Simulation summary

Formula  Space group  Functional  Result
La3Ag4In7  C2/m  DFT (r2SCAN)  ρλ along the worst axis 42.0 ×10⁻¹⁶ Ω m²
NaUO3  Pnma  r²SCAN+U and HSE06  static k value 17.3